Computed values

r²SCAN predicts that AlCdAgTe3 (Cm) has an EPC constant λ at a p-type doping level of 0.1 holes/atom (r2SCAN) of 0.20, a r2SCAN logarithmically averaged phonon energy ħω_log at a doping of 0.1 holes per atom of 7.1 meV, a T_c (anisotropic, r2SCAN, 0.1 holes/atom) of 0.0 K and a superconducting critical temperature T_c at a hole concentration of 0.1 per atom in r2SCAN of 0.0 K.